Compound & Symmetry & Case & Functional & Density of states within about 0.2 eV of the Fermi level [states/eV per atom] & Energy relative to the unstrained cell [meV/atom] & Mean in-plane stress, positive in tension [GPa] \\
\hline
Ba2Au2Zn & C2/m & +0.8% biaxial strain in the (001) plane & DFT-r2SCAN & 0.665 & 0.466 & 0.329 \\